crystal, symmetry, case, method, remark, result
CuSn3O4, #38, -, rVV10, -, density of states within about 0.2 eV of the Fermi level 0.204 states/eV per atom; shear modulus (Hill average) 21.23 GPa; Young's modulus (Hill average) 53.09 GPa; Poisson's ratio (Hill average) 0.251
HfCuSi2, -, "(100) film, about 7 Å thick, with Ag for the outermost Cu", HSE06, -, density of states within about 0.2 eV of the Fermi level 0.378 states/eV per atom
V4AuAlSi2, P-6m2, -, AM05, -, density of states within about 0.2 eV of the Fermi level 0.817 states/eV per atom
niobium(IV) selenide, #194, on the lattice of CuSe2, r²SCAN+SOC, -, density of states within about 0.2 eV of the Fermi level 0.922 states/eV per atom
PtRh8, #139, -, r²SCAN+SOC, -, density of states within about 0.2 eV of the Fermi level 1.347 states/eV per atom
Mn2NbZrGe2, #99, on the lattice of ZrNbV2Ge2, r²SCAN, -, density of states within about 0.2 eV of the Fermi level 0.583 states/eV per atom; spin polarisation near the Fermi level -22.65 %; largest spin moment on one atom 2.798 μB
AlCuOSe, #129, at 2 GPa, r²SCAN+rVV10, -, density of states within about 0.2 eV of the Fermi level 0.192 states/eV per atom
Cu2PtMn, #139, "(100) surface plane, 3.7 Å film", PBEsol, doubtful, density of states within about 0.2 eV of the Fermi level 0.511 states/eV per atom; spin polarisation near the Fermi level -32.92 %